Calculated properties

CrSeS (No. 186) by DFT-r2SCAN -> site-averaged Cr spin moment (incl. induced contributions) 1.48 Bohr magnetons